Formula; Space group; Method; Result; lab value
Ba3Pt2Sn3; Cmcm; DFT (r2SCAN); "energy above hull 91 meV/atom; cohesive energy 4.25 eV/atom; states at Fermi level 0.50 per eV per atom; unenhanced Sommerfeld coefficient 9.44 mJ/(mol K²); density 7.82 g/cm³; formation energy with spin-orbit coupling -0.827 eV/atom"; -
MgTa3Fe8; P3m1; DFT (r2SCAN); "energy above hull 41 meV/atom; cohesive energy 5.26 eV/atom; states at Fermi level 0.70 per eV per atom; unenhanced Sommerfeld coefficient 19.7 mJ/(mol K²); density 10.45 g/cm³; formation energy with spin-orbit coupling -0.025 eV/atom"; -
Cs3Ag2PbBr9; P-3m1; r²SCAN+rVV10; "energy above hull 18 meV/atom; cohesive energy 2.89 eV/atom; states at Fermi level 0.34 per eV per atom; unenhanced Sommerfeld coefficient 12.2 mJ/(mol K²); density 5.10 g/cm³; formation energy with spin-orbit coupling -1.198 eV/atom"; -
Mo2Fe3Si; P63/mmc; DFT (r2SCAN); "energy above hull 23 meV/atom; cohesive energy 5.17 eV/atom; states at Fermi level 0.50 per eV per atom; unenhanced Sommerfeld coefficient 7.14 mJ/(mol K²); density 8.44 g/cm³"; -
YMgSi; Pnma; DFT (r2SCAN); "energy above hull 64 meV/atom; cohesive energy 4.09 eV/atom; states at Fermi level 0.49 per eV per atom; unenhanced Sommerfeld coefficient 3.48 mJ/(mol K²); density 3.63 g/cm³"; -
Sr2Al7; P-3m1; DFT (r2SCAN); "energy above hull 74 meV/atom; cohesive energy 3.39 eV/atom; states at Fermi level 0.42 per eV per atom; unenhanced Sommerfeld coefficient 9.00 mJ/(mol K²); density 3.07 g/cm³"; -
Fe5Al3; Cmmm; DFT (r2SCAN); "energy above hull 82 meV/atom; cohesive energy 4.41 eV/atom; states at Fermi level 0.66 per eV per atom; unenhanced Sommerfeld coefficient 12.56 mJ/(mol K²); density 5.96 g/cm³"; -
Y6RhPd2; Immm; DFT (r2SCAN); "energy above hull 63 meV/atom; cohesive energy 4.84 eV/atom; states at Fermi level 0.73 per eV per atom; unenhanced Sommerfeld coefficient 15.48 mJ/(mol K²); density 6.24 g/cm³"; -
Sc2AgC; R-3m; DFT (r2SCAN); "energy above hull 54 meV/atom; cohesive energy 5.08 eV/atom; states at Fermi level 0.42 per eV per atom; unenhanced Sommerfeld coefficient 3.96 mJ/(mol K²); density 5.06 g/cm³"; -
ZrPd3Ge2; Pmc21; DFT (r2SCAN); "energy above hull 97 meV/atom; cohesive energy 4.93 eV/atom; states at Fermi level 0.56 per eV per atom; unenhanced Sommerfeld coefficient 7.92 mJ/(mol K²); density 9.34 g/cm³"; -
SrPt2Sb2; P21/m; DFT (r2SCAN); "energy above hull 0.0 meV/atom; cohesive energy 4.51 eV/atom; states at Fermi level 0.45 per eV per atom; unenhanced Sommerfeld coefficient 5.30 mJ/(mol K²); density 10.24 g/cm³; formation energy with spin-orbit coupling -0.829 eV/atom"; "SrPt2Sb2 (phase not stated): Sommerfeld coefficient = 9.2 mJ/(mol K²) (polycrystal, arc-melted; structure differs from tetragonal CaBe2Ge2 type)"
La5Ru3Al2; I213; DFT (r2SCAN); "energy above hull 0.0 meV/atom; cohesive energy 5.05 eV/atom; states at Fermi level 0.64 per eV per atom; unenhanced Sommerfeld coefficient 15.2 mJ/(mol K²); density 7.09 g/cm³"; -
AgAm2Cl8; C2/m; r²SCAN+rVV10; "energy above hull 28 meV/atom; cohesive energy 3.59 eV/atom; states at Fermi level 0.40 per eV per atom; unenhanced Sommerfeld coefficient 10.4 mJ/(mol K²); density 5.60 g/cm³; formation energy with spin-orbit coupling -1.902 eV/atom"; -
CaPd4As3; P4/mmm; DFT (r2SCAN); "energy above hull 49 meV/atom; cohesive energy 4.01 eV/atom; states at Fermi level 0.45 per eV per atom; unenhanced Sommerfeld coefficient 8.48 mJ/(mol K²); density 7.90 g/cm³"; -
Ba2Rh5Ga4; Fmmm; DFT (r2SCAN); "energy above hull 32 meV/atom; cohesive energy 4.55 eV/atom; states at Fermi level 0.45 per eV per atom; unenhanced Sommerfeld coefficient 11.7 mJ/(mol K²); density 8.14 g/cm³"; -
Au2InBi; Pm; DFT (r2SCAN); "energy above hull 46 meV/atom; cohesive energy 2.99 eV/atom; states at Fermi level 0.38 per eV per atom; unenhanced Sommerfeld coefficient 3.60 mJ/(mol K²); density 12.89 g/cm³; formation energy with spin-orbit coupling -0.077 eV/atom"; -
MnMo6Se8 Chevrel phase; -; DFT (r2SCAN); "energy above hull 40 meV/atom; cohesive energy 4.42 eV/atom; states at Fermi level 0.39 per eV per atom; unenhanced Sommerfeld coefficient 13.8 mJ/(mol K²); density 6.80 g/cm³"; -
Zr3Rh2Ir; Cmmm; DFT (r2SCAN); "energy above hull 95 meV/atom; cohesive energy 6.67 eV/atom; states at Fermi level 0.89 per eV per atom; unenhanced Sommerfeld coefficient 12.60 mJ/(mol K²); density 10.49 g/cm³; formation energy with spin-orbit coupling -0.822 eV/atom"; -
TiNbPd2; P4/mmm; DFT (r2SCAN); "energy above hull 110 meV/atom; cohesive energy 5.21 eV/atom; states at Fermi level 1.04 per eV per atom; unenhanced Sommerfeld coefficient 9.80 mJ/(mol K²); density 9.36 g/cm³"; -
GdCu2Sn2; P4/nmm; DFT (r2SCAN); "energy above hull 20 meV/atom; cohesive energy 4.04 eV/atom; states at Fermi level 0.30 per eV per atom; unenhanced Sommerfeld coefficient 3.50 mJ/(mol K²); density 8.49 g/cm³; formation energy with spin-orbit coupling -0.373 eV/atom"; -
MgNi3N; Pm-3m; DFT (r2SCAN); "energy above hull 107 meV/atom; cohesive energy 4.29 eV/atom; states at Fermi level 0.58 per eV per atom; unenhanced Sommerfeld coefficient 6.85 mJ/(mol K²); density 6.61 g/cm³"; -
Ti2WCo; P4/mmm; DFT (r2SCAN); "energy above hull 79 meV/atom; cohesive energy 5.67 eV/atom; states at Fermi level 0.67 per eV per atom; unenhanced Sommerfeld coefficient 6.32 mJ/(mol K²); density 9.60 g/cm³; formation energy with spin-orbit coupling -0.147 eV/atom"; -
Ca5Zn3; P4/mmm; DFT (r2SCAN); "energy above hull 2 meV/atom; cohesive energy 2.04 eV/atom; states at Fermi level 0.79 per eV per atom; unenhanced Sommerfeld coefficient 14.88 mJ/(mol K²); density 2.86 g/cm³"; -
PtAuSn2; P-3m1; DFT (r2SCAN); "energy above hull 12 meV/atom; cohesive energy 4.26 eV/atom; states at Fermi level 0.45 per eV per atom; unenhanced Sommerfeld coefficient 4.24 mJ/(mol K²); density 12.16 g/cm³; formation energy with spin-orbit coupling -0.346 eV/atom"; -
La2Pd4Zn3In; P-4m2; DFT (r2SCAN); "energy above hull 46 meV/atom; cohesive energy 3.80 eV/atom; states at Fermi level 0.49 per eV per atom; unenhanced Sommerfeld coefficient 11.5 mJ/(mol K²); density 8.39 g/cm³"; -
Cu2Ag3Au4; C2/m; DFT (r2SCAN); "energy above hull 51 meV/atom; cohesive energy 3.36 eV/atom; states at Fermi level 0.26 per eV per atom; unenhanced Sommerfeld coefficient 5.58 mJ/(mol K²); density 14.12 g/cm³; formation energy with spin-orbit coupling -0.021 eV/atom"; -
Sc2PdZn5; Cmcm; DFT (r2SCAN); "energy above hull 78 meV/atom; cohesive energy 2.84 eV/atom; states at Fermi level 0.42 per eV per atom; unenhanced Sommerfeld coefficient 7.92 mJ/(mol K²); density 6.51 g/cm³"; -
Ti5PtSb3; P63/mcm; DFT (r2SCAN); "energy above hull 12 meV/atom; cohesive energy 4.74 eV/atom; states at Fermi level 0.59 per eV per atom; unenhanced Sommerfeld coefficient 12.60 mJ/(mol K²); density 8.15 g/cm³; formation energy with spin-orbit coupling -0.656 eV/atom"; -
YAu8Ga2; C2/m; DFT (r2SCAN); "energy above hull 39 meV/atom; cohesive energy 3.71 eV/atom; states at Fermi level 0.27 per eV per atom; unenhanced Sommerfeld coefficient 7.0 mJ/(mol K²); density 14.7 g/cm³; formation energy with spin-orbit coupling -0.337 eV/atom"; -
PtAgB; R-3m; DFT (r2SCAN); "energy above hull 31 meV/atom; cohesive energy 5.03 eV/atom; states at Fermi level 0.11 per eV per atom; unenhanced Sommerfeld coefficient 0.78 mJ/(mol K²); density 12.55 g/cm³; formation energy with spin-orbit coupling -0.098 eV/atom"; -
La2Ni4InSn3; P-4m2; DFT (r2SCAN); "energy above hull 0.0 meV/atom; cohesive energy 4.41 eV/atom; states at Fermi level 0.70 per eV per atom; unenhanced Sommerfeld coefficient 16.5 mJ/(mol K²); density 8.03 g/cm³; formation energy with spin-orbit coupling -0.547 eV/atom"; -
BaRh2Si2; Fddd; DFT (r2SCAN); "energy above hull 57 meV/atom; cohesive energy 5.35 eV/atom; states at Fermi level 0.55 per eV per atom; unenhanced Sommerfeld coefficient 6.55 mJ/(mol K²); density 6.42 g/cm³"; -